r²SCANh predicts that As1 Cd1 P1 (space group #5) has a cell volume V of 284.6 Å³, a number of formula units Z of 4 and a volume per atom of 23.72 Å³.
PBE+D3(BJ) gives WTaSeTe3 (space group Pm) a unit cell volume (12 atoms) of 285.6 Å³.
N12 gives Cs1 I2 K2 O1 Rb1 (space group #107) a conventional cell volume of 550.9 Å³ and a number of atoms in the cell of 14.
PET-OMat-S (machine-learned potential) gives Ni1 Pd1 Si1 (space group #189) a unit-cell volume (9 atoms) of 114.6 Å³.
SOGGA gives Hf4Zr3Ti3Cu2 (space group R-3m) a volume of the unit cell (hexagonal axes) of 677.1 Å³ and a number of formula units Z of 3.
r2SCAN predicts that As2 B1 Ga2 Sb1 (space group #44) has a cell volume of 253.2 Å³ and a number of formula units Z of 2.
r²SCAN+U gives Cu(HSO4)2 (space group P21/c) a conventional cell volume (26 atoms) of 297.4 Å³.
HSE06+D3 predicts that S16 Te7 Ti1 (space group #166) has a volume of the unit cell (hexagonal axes) of 1644 Å³ and a number of formula units Z of 3.
r2SCAN gives Mn1 N4 Ni1 Ti2 (space group #123) a conventional cell volume (Z = 1) of 74.32 Å³ and a volume per atom of 9.290 Å³.
r2SCAN gives Cu3 Rh1 Zr4 (space group #166) a unit cell volume (hexagonal axes, 24 atoms) of 417.1 Å³.
GFN1-xTB (tight binding) gives As2 In5 P3 (space group #160) a unit cell volume (hexagonal axes) of 813.7 Å³, a number of formula units Z of 3 and a volume per atom of 27.12 Å³.
HSE06 gives Ga1 In3 P2 Sb2 (space group #8) a unit cell volume of 457.9 Å³ and a number of atoms in the cell of 16.